Calculated properties

crystal, symmetry, functional, volume of the unit cell [Å³], number of atoms in the cell, volume per atom [Å³]
BaTi2N3 (barium titanium nitride), Immm, HSE03, 158.0, 12, 13.16